compound; space group; system; functional; result
YAgTe2; P-421m; Te vacancy; HSE06 hybrid DFT; "transition level above valence band (+2/0) 0.70 eV; transition level below conduction band (+2/0) 0.75 eV"
FeSn(PO4)2; P21/m; -; r2SCAN+U; "nearest neighbours (P–O) 1.50 Å; nearest neighbours (Fe–O) 1.98 Å; nearest neighbours (Sn–O) 1.99 Å"
rhombohedral Au2BiTe; #166; -; r2SCAN+rVV10; "unscreened plasma energy of free electrons 7.49 eV; least unscreened plasma energy over polarisations 7.43 eV; lowest plasmon 7.36 eV; plasmonic quality −ε1/ε2 at 633 nm 0.97; sunlight absorbed by an opaque piece 21 %; daylight through a 10 nm film 18 %"
cubic HfAuLi2; #216; -; DFT (PBEsol); volume 16.4 Å³ per atom